Computed values

r²SCAN+rVV10 with independent particles and HSE06's gap, at long wavelengths gives Zr3O3N2 in Cmcm a long-wave birefringence by independent particles of 0.155 and a long-wave refractive index by independent particles of 2.26. PET-OMAD-S (machine-learned potential) predicts that ordered Sn₀.₁₂₅Ge₀.₈₇₅ in I4̄2m has a lowest optical phonon at the zone centre (negative if imaginary) of 61.36 cm⁻¹. r2SCAN gives RuSi (ruthenium monosilicide) in C2/m an elastic constant (C11) of 477 GPa, an elastic constant (C12) of 170 GPa, an elastic constant (C13) of 236 GPa, an elastic constant (C22) of 432 GPa, an elastic constant (C23) of 119 GPa and an elastic constant (C33) of 413 GPa. r2SCAN predicts that Ta5VRu6 in Immm (remark: metallic, and in good metals electrons carry most of the heat) has a bulk over shear modulus of 2.60, a longitudinal sound speed of 5.25 km/s, a transverse sound speed of 2.65 km/s, a mean sound speed of 2.97 km/s, a Debye temperature of 355 K and a minimum lattice thermal conductivity of 0.95 W/(m K). r2SCAN predicts that the palladium copper gallium phosphide Pd₄CuGaP in P4/mmm has a states at the Fermi level per eV per atom of its element (Pd 4d) of 0.27, a states at the Fermi level per eV per atom of its element (Cu 3d) of 0.091, a states at the Fermi level per eV per atom of its element (Ga 4s) of 0.040, a states at the Fermi level per eV per atom of its element (Ga 4p) of 0.41 and a states at the Fermi level per eV per atom of its element (P 3p) of 0.42. r²SCAN+rVV10 gives the (010) surface of Na3SbCo2O6 in C2/m (13.6 Å film) (remark: doubtful: it includes the strain energy of another functional's geometry) a surface energy of 0.67 J/m². r2SCAN predicts that AgHg₂InSe₃S in Cm has a mean distance from the In site to its 4 nearest neighbours of 2.580 Å. r2SCAN predicts that KMnTeO₆ in P312 has an energy above hull of 93 meV/atom, a cohesive energy of 4.05 eV/atom, a density of 3.97 g/cm³ and a formation energy with spin-orbit coupling of -1.442 eV/atom.